| crystal | space group | functional | result |
|---|---|---|---|
| GaFeMnS4 | I-4 | HSE06 | unit-cell volume 309.7 Å³; number of formula units Z 2 |
| Ni6GeAs2 | P-62m | r2SCAN | unit-cell volume (9 atoms) 109.2 Å³ |
| Mn2Pb7Si6O21 | R32 | r2SCAN | unit-cell volume (hexagonal axes, 216 atoms) 3121 Å³ |
| Cu7Ba5K7O12 | Amm2 | r2SCAN+U | unit-cell volume (62 atoms) 1215 Å³; volume per atom 19.59 Å³ |